Simulation summary

crystal & space group & case & method & remark & result \\
\hline
Ag2SrBaSb2 & P-3m1, No. 164 & - & r2SCAN+rVV10 & - & C11 115 GPa; C12 37.8 GPa; C13 24.3 GPa; C33 57.2 GPa; C44 28.7 GPa; C14 4.2 GPa \\
weberite Sr2Sb2O7 & - & under biaxial strain of -1.6% in the (001) plane & PBEsol & - & lowest optical phonon frequency at Γ (imaginary shown as negative) 53.00 cm-1; average high-frequency dielectric constant 4.059; n_avg (long-wavelength limit, mean over directions) 2.015 \\
IrMn5 & Cmmm, No. 65 & - & r2SCAN & - & shear modulus μ 77.7 GPa; E-modulus 188 GPa; Poisson's ratio σ 0.21; mass per unit volume 9.20 g/cm³; K 107 GPa; universal anisotropy index A^U 1.1 \\
Na4OAt2 & I4/mmm & - & r2SCAN+rVV10 shifted to the HSE06 gap & - & ordinary refractive index at 589 nm 1.99; refractive index nc at 589 nm 2.00 \\
Al2Ba3Ge2 & Immm, No. 71 & - & r2SCAN & - & ωp 2.1 eV; rms Fermi velocity 0.36 ×10⁶ m/s; DOS at EF summed over both spin channels 0.40 per eV per atom; electron–phonon coupling constant λ 0.35; transport electron-phonon coupling constant 0.37; energy below which phonons contribute 50% of the transport coupling constant λtr 12 meV \\
Ni9Nb2Mg & P4/mmm, No. 123 & - & r2SCAN & - & unscreened Drude plasma energy 2.12 eV; minimum unscreened ħω_p over polarizations 1.66 eV; energy of the lowest plasmon mode 15.08 eV; solar absorptance of an opaque sample 36 %; VLT (10 nm film) 10 %; bandwidth of hyperbolic dispersion 0.00 eV \\
Se2S & P1 & - & r2SCAN+rVV10 and r2SCAN & signs depend on the cell's orientation & piezoelectric modulus e31 0.00 C/m²; piezoelectric modulus e32 0.00 C/m²; piezoelectric modulus e33 -0.01 C/m²; piezoelectric modulus e34 -0.01 C/m²; piezoelectric modulus e35 -0.03 C/m²; piezoelectric modulus e36 0.01 C/m² \\
CuYBaS3 & Cmcm, No. 63 & shear strain of +3.38% between the [001] and [010] directions & r2SCAN & - & mean distance to the closest neighbouring atom 2.538 angstrom; minimum first-shell distance around Cu 2.325 angstrom; longest Cu–X distance (X = first-shell neighbor) 2.399 angstrom \\
NiCo8Si4B2 & I-42m, No. 121 & - & r2SCAN & metallic, and in good metals electrons carry most of the heat & K/μ 2.03; speed of longitudinal sound waves 7.20 km/s; transverse speed of sound 3.93 km/s; Debye-averaged speed of sound 4.38 km/s; T_Debye 605 K; minimum lattice thermal conductivity 1.8 W/(m·K) \\
amorphous (La0.56Al0.44)2O3 & - & - & r2SCAN+rVV10 & a learned potential made the glass & minimum thermal conductivity κ_min at 300 K from the Cahill model 0.84 W/(m·K); high-temperature minimum thermal conductivity (Cahill model) 0.93 W/(m·K); longitudinal sound velocity 4.98 km/s; shear wave velocity 2.52 km/s \\
UCs2OBr5 & I4mm, No. 107 & - & r2SCAN+U & - & cesium 5p occupation number per atom 6.0; occupied Cs 5p band center relative to the valence band maximum -7.01 eV; uranium 6d occupation number per atom 1.9; occupied U 6d band center relative to the valence band maximum -2.65 eV; uranium 5f occupation number per atom 2.7; occupied U 5f band center relative to the valence band maximum -0.98 eV \\
Ga2AgHf & P4/mmm, No. 123 & - & r2SCAN & - & reflectivity (450 nm) 55 %; reflectivity (550 nm) 56 %; reflectivity (633 nm) 55 %; reflectivity (650 nm) 55 % \\
GaInB2As3Sb & Cm, No. 8 & - & r2SCAN & - & lowest optical phonon frequency at Γ (imaginary shown as negative) 40.48 cm-1 \\
Zr2InN(0001)/Ba4Sb2O(001) interface & - & - & r2SCAN+rVV10 & this method failed a lab check: work of separation & work of separation per unit area 1.22 J/m² \\
Mg0.375Zn0.625Te–Al0.8125In0.1875Sb heterointerface, (110) orientation, at the in-plane lattice constant of InP0.5625Sb0.4375 & - & - & HSE06 with spin–orbit coupling & this method failed a lab check: barrier for electrons & conduction band lineup (Al0.8125In0.1875Sb measured from Mg0.375Zn0.625Te) -0.110 eV \\
NbLiF6 & R-3, No. 148 & - & r2SCAN+rVV10 & - & mass per unit volume 3.60 g/cm³; formation energy ΔEcp relative to the most competing phases -81 meV/atom; atomization energy per atom 5.12 eV per atom \\